Computed values

compound & space group & case & experiment & method & remark & result \\
\hline
Ac$_{2}$Fe$_{2}$Ge$_{2}$N & C2/m & - & - & r²SCAN & - & nearest neighbours (Fe–N) 1.87 Å; nearest neighbours (Fe–Ge) 2.46 Å; nearest neighbours (Ac–N) 2.80 Å \\
Ta$_{3}$CuAl$_{2}$C (tantalum copper aluminum carbide) & Fd$\bar{3}$m & - & - & r²SCAN & - & mean Bader charge (Ta) 0.91 e; mean Bader charge (Cu) -2.00 e; mean Bader charge (Al) 0.67 e; mean Bader charge (C) -2.09 e \\
CsBi$_{3}$Se$_{5}$ (cesium bismuth selenide) & Pnma & based on the r²SCAN-rVV10 crystal structure & - & an optimally tuned hybrid with r²SCAN's spin-orbit coupling & - & theoretical band gap 1.01 eV \\
NpSn$_{2}$F$_{8}$ (neptunium tin fluoride) & C2/m & - & - & r²SCAN+rVV10 & - & sizes of spin moments (with spin-orbit coupling, Np) 2.45 μB; net spin moment (with spin-orbit coupling) 2.88 μB per formula unit \\
rock-salt magnesium sulfide & Fm$\bar{3}$m & - & static permittivity 11 (rock salt) & r²SCAN & - & static dielectric constant 14.5 \\
m-zirconia & - & strontium dopant on a zirconium site paired with a lanthanum dopant on a zirconium site (SrZr–LaZr) & - & PBE0 & the host may rearrange around La_Zr–Sr_Zr(0); the host may rearrange around La_Zr–Sr_Zr(-1) & transition level above valence band (0/-1) 1.20 eV \\
BaLaAgS$_{3}$ (barium lanthanum silver sulfide) & Pnma & - & - & r²SCAN+rVV10 & - & electron mass (along b) 0.54 m_e; electron mass (along c) 1.1 m_e; electron mass (along a) 1.2 m_e \\
TiW(110) (Fd$\bar{3}$m) [bcc (110)]/Zn$_{2}$SnO$_{4}$(100) (Imma) [spinel (110)] & - & - & - & r²SCAN+rVV10 & this method failed a lab check: work of separation & work of separation 3.33 J/m² \\
Cu2Ga2SeTe3 & C2 & -1.2% biaxial strain in the (001) plane & - & r²SCAN & - & lowest optical phonon at the zone centre (negative if imaginary) 59.84 cm⁻¹ \\
K2NiF4-type dicalcium silicate & I4/mmm & T = 600 K & - & r²SCAN & - & median free path (heat carriers) 11 nm; median speed (heat carriers) 4.7 km/s; median lifetime (heat carriers) 2.4 ps \\
ye'elimite (Ca4Al6O12(SO4)) & I-43m & - & - & r²SCAN & - & mean electronic permittivity 2.56 \\
Li2CdZrF8 & I-4 & - & - & r²SCAN & - & rms displacement at 298 K (F, c) 0.109 Å; rms displacement at 298 K (F, perpendicular to c) 0.113 Å \\
VO2(M2) & C2/m & neutral V vacancy, site 4i at 0.26 0 0.49, V-rich & - & r²SCAN+U & - & change of net moment -5 μB \\
Na$_{2}$CO$_{3}$ (sodium carbonate) & P6$_{3}$/mmc & - & Na2CO3 (C2/m): refractive index 1.535 (powder) & G0W0+BSE & - & binding energy of the lowest direct exciton 1.912 eV; refractive index at 589 nm with excitons 1.562 \\
C$_{2}$H$_{8}$Cl$_{2}$CuN$_{4}$ & C2/c & - & - & r²SCAN+rVV10 & - & bulk modulus 16 GPa \\
TiFeRhPt intermetallic & I$\bar{4}$m2 & - & - & r²SCAN & - & field gradient Vzz (Rh) 7.14 ×10²¹ V/m²; field gradient's asymmetry (Rh) 0.00 \\
Mn$_{22}$CoC$_{6}$ (manganese cobalt carbide) & Fm$\bar{3}$m & - & - & r²SCAN & - & states at the Fermi level per eV per atom of its element (Mn 3d) 0.56; states at the Fermi level per eV per atom of its element (Co 3d) 0.52; states at the Fermi level per eV per atom of its element (C 2p) 0.097 \\
cubic hafnium(IV) nitride & I$\bar{4}$3d & phosphorus dopant on a nitrogen site (PN), Δμ from equilibrium with the host's decomposition products & - & r²SCAN with HSE06 band edges & - & formation energy with Fermi level at valence band top (charge +2) 5.09 eV; formation energy with Fermi level at valence band top (charge +1) 6.21 eV; formation energy with Fermi level at valence band top (charge 0) 6.09 eV \\
amorphous yttrium-oxygen (40 at.% Y and 60 at.% O) & - & fluorine dopant on an oxygen site (FO), average over sites & - & HSE06 & this method missed its lab check; a learned potential made the glass; only 1 of 6 sites gave a value & vertical level above valence band (charge 0 to +1) 2.97 eV; vertical level below conduction band (charge 0 to +1) 2.14 eV; vertical level above valence band (charge -1 to 0) 3.36 eV; vertical level below conduction band (charge -1 to 0) 1.74 eV \\
CdIn$_{4}$P$_{4}$S & R3m & - & - & r²SCAN and r²SCAN+rVV10 & - & electronic permittivity 8.76; ionic permittivity 3.15; refractive index 2.96; birefringence 0.043; reflectance below the gap 0.245; electronic polarisability 43.8 Å³ per formula unit \\
Nb$_{3}$C (niobium carbide) & P2$_{1}$/m & - & - & r²SCAN & - & theoretical band gap 0.00 eV \\
ZrRu$_{2}$N$_{3}$ (zirconium ruthenium nitride) & P4/mmm & - & - & r²SCAN & - & density 8.704 g/cm³; mean distance to the nearest neighbour 2.143 Å; lattice constant a 3.129 Å; lattice constant c 13.07 Å; mean distance from the Ru site to its 6 nearest neighbours 2.192 Å \\
Sr$_{2}$PdZn$_{2}$P$_{3}$ (strontium palladium zinc phosphide) & P6$_{3}$/mmc & - & - & r²SCAN & - & reflectance (450 nm) 34 %; reflectance (550 nm) 30 %; reflectance (633 nm) 32 %; reflectance (650 nm) 32 % \\
Cu$_{4}$HfSe$_{4}$ (copper hafnium selenide) & I$\bar{4}$2m & - & - & r²SCAN shifted to the HSE06 gap & - & theoretical onset above band gap 0.03 eV; onset of direct absorption at 10 per μm 3.24 eV; direct absorption at 589 nm 0.00 per μm; efficiency of an ideal solar cell 0.5 μm thick by direct absorption 12.8 % \\